Crystal, Space group, System, Theory, Remark, Result
a-SiN0.235 (mass density 2.513 g cm⁻³), -, -, r2SCAN+rVV10, a learned potential made the glass; this method failed its lab check; its conductivities tend to be low, Allen-Feldman thermal conductivity at 600 K 0.873 W/(m K)
orthorhombic C6H8MnO4S2, P2_12_12, -, r2SCAN+rVV10, without LO-TO splitting, highest optical phonon frequency at Γ 3093 1/cm
monoclinic gallium niobate (GaNbO4), C2/m, conduction electrons, HSE06 with spin–orbit coupling, -, Seebeck coefficient S at T = 300 K and doping concentration 1e+18 cm⁻³ -659 μV K⁻¹; Seebeck coefficient S at T = 300 K and doping concentration 1e+19 cm⁻³ -460 μV K⁻¹; Seebeck coefficient S at T = 300 K and doping concentration 1e+20 cm⁻³ -262 μV K⁻¹; Seebeck coefficient S at T = 300 K and doping concentration 1e+21 cm⁻³ -80 μV K⁻¹
monoclinic Mg2SiGeP2As2, C2, "C2 ordering, 50% unlike pairs", PBEsol, -, ΔE relative to the C2 ordered structure (67% unlike pairs) 1.080 meV/atom
CsRb2MgF5, Immm, -, r2SCAN, -, average Cs Bader charge 0.91 e; average Rb Bader charge 0.89 e; average Mg Bader charge 1.79 e; average F Bader charge -0.89 e
orthorhombic Co3ThY5C6, Imm2, "double counting: fixed, bands: r2scan, kelvin: 600", r2SCAN+DMFT at 600 K with a fixed double counting, -, "DMFT magnetic-ion character of the band-edge states (lesser of the two edge values, 0 if there is no gap or a broad band defines it) 0.00 %"
tetragonal PdMo2Ti3, P4/mmm, -, r2SCAN, -, number of electrons in occupied 3d states per Ti atom 2.8; Ti 3d-band center vs. EF (occupied states) -1.61 eV; number of electrons in occupied 4d states per Mo atom 5.5; Mo 4d-band center vs. EF (occupied states) -1.73 eV; number of electrons in occupied 4d states per Pd atom 9.2; Pd 4d-band center vs. EF (occupied states) -3.82 eV
rhombohedral IrRh3Mg4, R-3m, -, r2SCAN, -, DOS within ~0.2 eV of EF 0.592 states/eV per atom